{"compound": "Ta₃O₆(BO₃)", "space_group": "Imma, orthorhombic", "method": "HSE", "cell volume [Å³]": 702.5, "number of formula units Z": 4, "volume per atom [Å³]": 13.51}
{"compound": "rutile CrO₂", "method": "r²SCAN", "cell volume [Å³]": 56.46, "number of atoms in the cell": 6, "volume per atom [Å³]": 9.410}
{"compound": "NbW2CN2", "space_group": "P-6m2", "method": "AM05", "unit-cell volume (Z = 1) [Å³]": 61.77, "volume per atom [Å³]": 10.29}
{"compound": "LiScS2", "space_group": "I41/amd", "method": "GGA-PBEsol", "cell volume V (Z = 4) [Å³]": 274.9}
{"compound": "MgZr₂In₇", "space_group": "P4/mmm, tetragonal", "method": "r²SCAN", "volume of the conventional unit cell [Å³]": 448.4, "number of atoms in the cell": 20}
{"compound": "ordered Sc₀.₄Ga₀.₂Al₀.₄N", "space_group": "R3m, rhombohedral", "method": "GGA-PBEsol", "cell volume (hexagonal axes) [Å³]": 290.1, "number of atoms in the cell": 30, "volume per atom [Å³]": 9.669}
{"compound": "Na₃Al₃Ga₂N₆", "space_group": "P-6, hexagonal", "method": "r²SCAN", "unit cell volume (14 atoms) [Å³]": 169.9, "volume per atom [Å³]": 12.14}
{"compound": "Fe", "space_group": "Fm-3m, cubic", "method": "GGA-PBEsol", "remark": "doubtful", "volume of the unit cell [Å³]": 39.42, "number of atoms in the cell": 4}
{"compound": "Cr", "space_group": "Im-3m", "method": "GGA-PBE", "remark": "doubtful", "cell volume (2 atoms) [Å³]": 23.10}
{"compound": "NaCdBi", "space_group": "P4/nmm", "method": "r2SCAN+rVV10", "cell volume [Å³]": 170.1, "number of formula units Z": 2, "volume per atom [Å³]": 28.35}
{"compound": "IF₃", "space_group": "Cmc2₁, orthorhombic", "method": "r2SCAN+D3(BJ)", "remark": "doubtful", "unit cell volume [Å³]": 276.6, "number of formula units Z": 4}
{"compound": "Fe₂Co₂Al₇", "space_group": "C2/m, monoclinic", "method": "PET-OMat-S (machine-learned potential)", "cell volume V [Å³]": 293.0, "number of atoms in the cell": 22}